NiGe2O6 (Pnnm)
functional: r2SCAN meta-GGA
volume of the unit cell: 163.4 Å³
number of formula units Z: 2
volume per atom: 9.080 Å³